DFT results

Q: What does GGA-PBEsol give for Ni<sub>3</sub>(BO<sub>3</sub>)<sub>2</sub> [No. 58] (cell and ions relaxed in r2SCAN+U) (remark: on the structure from r²SCAN+U, of the electrons alone, at long wavelengths)?
A: The refractive index (RI) is 2.70 and the double refraction is 0.189.